Computed values

At the r2SCANh level, triclinic Ag$_{16}$Ga$_{8}$B$_{8}$OS$_{31}$ (P1) shows a conventional cell volume (Z = 1) of 1185 Å³ and a volume per atom of 18.51 Å³.
At the DFT-r2SCAN level, monoclinic Y$_{5}$ScSb$_{6}$ (yttrium scandium antimonide) (C2/m) shows a unit cell volume of 701.7 Å³ and a number of atoms in the cell of 24.
According to GFN1-xTB (tight binding), tetragonal Ag$_{3}$Br$_{2}$I (I4/mmm) has a conventional cell volume of 317.6 Å³, a number of formula units Z of 2 and a volume per atom of 26.47 Å³.
According to SevenNet-0 (machine-learned potential), spinel CdAl2O4 (Fd-3m) has a unit cell volume of 607.9 Å³ and a number of atoms in the cell of 56.
According to DFT-r2SCAN, tetragonal Sr$_{8}$Pd$_{23}$MoO$_{32}$ (strontium palladium molybdenum oxide) (I-4m2) has a unit cell volume (128 atoms) of 1606 Å³.
According to DFT-r2SCAN, orthorhombic intermetallic Mn$_{2}$SnBi$_{2}$ (Ibam) has a volume of the unit cell of 496.6 Å³ and a number of formula units Z of 4.
According to r2SCAN+rVV10, monoclinic As$_{4}$Te$_{3}$S$_{3}$ (Pc) has a unit-cell volume of 542.2 Å³ and a number of formula units Z of 2.
According to DFT-r2SCAN, tetragonal CsFe$_{2}$P$_{2}$ (cesium iron phosphide) (I4/mmm) has a volume of the unit cell of 220.5 Å³ and a number of formula units Z of 2.
At the DFT-HSE06 level, HgMoO4 (C2/c) shows a unit-cell volume of 340.1 Å³ and a number of atoms in the cell of 24.
According to MACE-MPA-0 (machine-learned potential), cubic intermetallic VRuCoGa (F-43m) has a volume of the unit cell (16 atoms) of 205.5 Å³ and a volume per atom of 12.84 Å³.
According to OFR2, hexagonal intermetallic YNiIn (P-62m) has a unit cell volume (9 atoms) of 175.9 Å³ and a volume per atom of 19.54 Å³.
According to DFT-r2SCAN, monoclinic intermetallic Mg$_{8}$RuGa$_{2}$ (C2/m) has a unit cell volume (22 atoms) of 427.2 Å³.
According to DFT-HSE06, monoclinic Pb$_{3}$Sn$_{2}$ZnS$_{6}$ (lead tin zinc sulfide) (C2/m) has a volume of the conventional unit cell (Z = 2) of 595.1 Å³.
According to SevenNet-0 (machine-learned potential), rhombohedral HfTaC$_{2}$ (hafnium tantalum carbide) (R-3m) has a volume of the conventional unit cell (hexagonal axes, Z = 6) of 284.7 Å³.
According to SevenNet-l3i5 (machine-learned potential), rhombohedral Hf$_{2}$Ti$_{3}$CN$_{4}$ (R3m) has a cell volume V (hexagonal axes) of 319.1 Å³ and a number of formula units Z of 3.
According to DFT-PBEsol, L10 NiPd has a unit cell volume of 25.23 Å³ and a number of atoms in the cell of 2.